First-principles data

Crystal & Space group & Functional & Volume-specific absorption cross-section σ_abs/V of a small sphere in H₂O (400–700 nm) [μm²/μm³] & Volume-specific absorption cross-section σ_abs/V of a small sphere in H₂O (700–1350 nm) [μm²/μm³] \\
\hline
AuCu₂InS₄ & I4̄2m & r²SCAN & 8.0 & 32 \\
HfZr₂ & Cmcm & r²SCAN & 11 & 3.8 \\
RhPdZn4 & C2/m & r²SCAN & 20 & 5.2 \\
Bi₄Mg₄Pd₅ & R3m & r²SCAN & 14 & 11 \\
Al₂Cu₅Pd & Pbam & r²SCAN & 26 & 1.9 \\
Ca₃InZn & Cmcm & r²SCAN & 37 & 5.0 \\
AgPd₄Sn₃Sr₂ & P4̄m2 & r²SCAN & 34 & 5.4 \\
IrPt₇ & Fm3̄m & r²SCAN & 9.9 & 1.8 \\
InRhRuSc & Pmmm & r²SCAN & 13 & 7.1 \\
Ga₂Ru₃V & P4/mmm & r²SCAN & 8.3 & 4.1 \\
In₅Sn & R32 & r²SCAN & 3.4 & 0.83 \\
LuCr2Si2 & I4/mmm & r²SCAN & 12 & 4.7 \\
AgCu₂Pd₆ & Fmmm & r²SCAN & 20 & 3.9 \\
Sc3ZrAs4 & Cmmm & r²SCAN & 12 & 7.6 \\
Al₄NiSc & Cmcm & r²SCAN & 11 & 4.2 \\
Y3Mg3IrCu2 & P-62m & r²SCAN & 24 & 5.8 \\
AgAl₃Zn₂ & Cmc2₁ & r²SCAN & 6.6 & 2.6 \\
Al₂Ca₂Ga₂Sr & R3̄m & r²SCAN & 16 & 3.4 \\
BaCu₃Ga & Imma & r²SCAN & 26 & 5.4 \\